First-principles data

Within r2SCAN+rVV10, Bi23MoSe30S6 (Cm) is found to have a unit cell volume (Z = 2) of 3535 Å³ and a volume per atom of 29.46 Å³. Within r2SCAN, Ca2ReH6 (Fm-3m) is found to have a unit cell volume of 392.4 Å³, a number of atoms in the cell of 36 and a volume per atom of 10.90 Å³. Within r2SCAN, Sc2ZnAl2 (P4/mbm) is found to have a unit cell volume of 190.2 Å³, a number of formula units Z of 2 and a volume per atom of 19.02 Å³. Within r2SCAN, KBePO4 (Pna21) is found to have a unit cell volume of 349.7 Å³ and a number of formula units Z of 4. Within PBEsol, W2Co3PtNi2 (Pmm2) is found to have a unit cell volume of 96.12 Å³ and a number of formula units Z of 1. Cd6S5Te (R3) was studied in r2SCAN, where its unit cell volume (hexagonal axes) equals 968.4 Å³ and its number of formula units Z equals 3. Within rev-vdW-DF2, TaSiC2 (P3m1) is found to have a unit cell volume of 98.64 Å³, a number of atoms in the cell of 8 and a volume per atom of 12.33 Å³. Zr4NiCu (I422) was studied in SevenNet-l3i5 (machine-learned potential), where its unit cell volume (12 atoms) equals 226.4 Å³. Within PET-OMat-S (machine-learned potential), TaNi3Al2 (P4/mmm) is found to have a unit cell volume (Z = 1) of 76.53 Å³. Within LDA, BaSrPb2Sb2O (Imm2) is found to have a unit cell volume of 400.0 Å³, a number of formula units Z of 2 and a volume per atom of 28.57 Å³. Within PBEsol+D3(BJ), BiSbTe2 (P3m1) is found to have a unit cell volume of 373.5 Å³ and a number of atoms in the cell of 12. Within r2SCAN0, D03 Fe3Ga (Fm-3m) is found to have a unit cell volume of 205.0 Å³, a number of atoms in the cell of 16 and a volume per atom of 12.81 Å³.